First-principles data

## K2Ti5O8N2 (space group C2/m)
r2SCAN+rVV10 results
mass density: 3.80 g/cm3
ΔE vs. competing phases: 32 meV atom⁻¹
cohesion energy: 6.27 eV atom⁻¹

## ScMnCo2Si2 (space group P21/m)
r2SCAN results
mass density: 5.72 g/cm3
cohesion energy: 4.93 eV atom⁻¹
DOS(EF): 0.166 per eV per atom